Computed values

When Lu5Ta2N5 (space group I4/mmm) is calculated with r2SCAN, the cell volume is 343.7 Å³ and the number of atoms in the cell is 24. We ran MACE-MPA-0 (machine-learned potential) on rhombohedral YSc3O6 (space group R-3) and found that its cell volume (hexagonal axes, 30 atoms) is 406.2 Å³. When orthorhombic Ga3NP2 (space group C222) is calculated with r2SCAN, the cell volume is 405.7 Å³ and the number of formula units Z is 4. When hexagonal Mo4Co3 (space group P6/mmm) is calculated with r2SCAN, the cell volume is 94.15 Å³, the number of atoms in the cell is 7 and the volume per atom is 13.45 Å³. We ran SevenNet-l3i5 (machine-learned potential) on Pt2Mo-type VNi2 (space group Immm) and found that its cell volume is 68.49 Å³, its number of formula units Z is 2 and its volume per atom is 11.41 Å³. We ran PBE on ilmenite NaSbO3 (space group R-3) and found that its cell volume (hexagonal axes, 30 atoms) is 408.4 Å³. We ran HSE06 on HfIrCoAl (space group I-4m2) and found that its cell volume is 120.0 Å³, its number of atoms in the cell is 8 and its volume per atom is 15.00 Å³. When monoclinic RbMg4LaAs4 (space group P2/m) is calculated with PBEsol, the cell volume is 251.9 Å³, the number of formula units Z is 1 and the volume per atom is 25.19 Å³. When Ca3AlO4F (space group I4/mcm) is calculated with PBEsol, the cell volume is 432.3 Å³ and the number of formula units Z is 4. When monoclinic NaTlAgCl3 (space group P2_1/m) is calculated with r2SCAN+rVV10, the cell volume is 307.1 Å³ and the number of atoms in the cell is 12. When tetragonal SnZnO2 (space group P4mm) is calculated with PBE+D3(BJ), the cell volume is 67.11 Å³ and the number of atoms in the cell is 4. When tetragonal ordered Hf0.25Zr0.75VN (space group I4mm) is calculated with r2SCAN+SOC, the cell volume (24 atoms) is 303.7 Å³ and the volume per atom is 12.65 Å³. We ran r2SCAN on orthorhombic Sr2Ag3Sn (space group Pmc2_1) and found that its cell volume is 319.1 Å³ and its number of atoms in the cell is 12. We ran r2SCAN on cubic Fe4AlGeO8 (space group P2_13) and found that its cell volume (Z = 4) is 566.2 Å³. We ran RPBE on luzonite Al0.25Ga0.75As (space group P-43m) and found that its cell volume (8 atoms) is 194.9 Å³ and its volume per atom is 24.37 Å³. When orthorhombic Ba2TaVN6 (space group Amm2) is calculated with PBEsol, the cell volume (Z = 2) is 326.3 Å³.